Computed values

r2SCAN+rVV10 run on Li2TlSbCl6 in R-3 finished: energy above the convex hull = 50 meV atom⁻¹, cohesive energy = 3.12 eV atom⁻¹, D_calc = 3.31 g cm⁻³, formation energy E_f calculated with spin–orbit coupling (SOC) = -1.469 eV atom⁻¹
r2SCAN run on WO(P2O7) in Pnma finished: energy above the convex hull = 23 meV atom⁻¹, cohesive energy = 5.65 eV atom⁻¹, D_calc = 4.00 g cm⁻³, formation energy E_f calculated with spin–orbit coupling (SOC) = -2.234 eV atom⁻¹
r2SCAN run on rhombohedral Rb2ScIO6 in R-3m finished: energy above the convex hull = 15 meV atom⁻¹, cohesive energy = 4.16 eV atom⁻¹, D_calc = 4.94 g cm⁻³, formation energy E_f calculated with spin–orbit coupling (SOC) = -1.765 eV atom⁻¹
r2SCAN run on Cs2K2PuO6 in C2/m finished: energy above the convex hull = 105 meV atom⁻¹, cohesive energy = 4.10 eV atom⁻¹, D_calc = 4.72 g cm⁻³, formation energy E_f calculated with spin–orbit coupling (SOC) = -2.052 eV atom⁻¹
r2SCAN run on trigonal Cu2MgS2 in P-3m1 finished: energy above the convex hull = 61 meV atom⁻¹, cohesive energy = 3.83 eV atom⁻¹, D_calc = 4.63 g cm⁻³
r2SCAN+U run on orthorhombic NiP3O9 in Pccn finished: energy above the convex hull = 48 meV atom⁻¹, D_calc = 3.13 g cm⁻³
r2SCAN+rVV10 run on monoclinic FrRbTiSe3 in C2/m finished: energy above the convex hull = 14 meV atom⁻¹, D_calc = 4.48 g cm⁻³, formation energy E_f calculated with spin–orbit coupling (SOC) = -1.454 eV atom⁻¹
r2SCAN+U+rVV10 run on monoclinic FeBr2 in C2/m finished: energy above the convex hull = 0.0 meV atom⁻¹, D_calc = 4.68 g cm⁻³ [expt.: FeBr2 (P-3m1): density 4.64 g/cm³ (298 K)]
r2SCAN+U run on orthorhombic Na9Co2O7 in Pca21 finished: energy above the convex hull = 9 meV atom⁻¹, D_calc = 3.08 g cm⁻³
r2SCAN run on Aurivillius-phase SrBi2Ta2O9 in Cmc21 finished: energy above the convex hull = 0.0 meV atom⁻¹, cohesive energy = 6.02 eV atom⁻¹, D_calc = 8.66 g cm⁻³, formation energy E_f calculated with spin–orbit coupling (SOC) = -2.532 eV atom⁻¹ [expt.: density 8.801 g/cm³ (from XRD lattice parameters)]
r2SCAN run on monoclinic La2Sc in C2/m finished: energy above the convex hull = 51 meV atom⁻¹, cohesive energy = 3.91 eV atom⁻¹, D_calc = 5.28 g cm⁻³
r2SCAN run on tetragonal Sr3AlO4F in I4/mcm finished: energy above the convex hull = 0.0 meV atom⁻¹, cohesive energy = 5.71 eV atom⁻¹, D_calc = 4.86 g cm⁻³